Computed values

AMSET (r2SCAN's bands fitted to HSE06's, with spin-orbit coupling) gives B2BaSe6 [Cmce, No. 64] (temperature: 300, bands: hse06, carriers: holes, doping: 19) a μh (AMSET, 300 K) of 9 cm² V⁻¹ s⁻¹, an AMSET hole mobility along the second-best axis at room temperature of 7 cm² V⁻¹ s⁻¹, a polar optical phonon (POP) fraction of intrinsic hole scattering at room temperature of 99 %, a 1/τ_POP (holes, pure crystal, 300 K) of 274.0 per ps, a μh (p = 10¹⁹ cm⁻³, 300 K, AMSET) of 26 cm² V⁻¹ s⁻¹ and a hole conductivity σp from AMSET (10¹⁹ holes/cm³, 300 K) of 42 S/cm.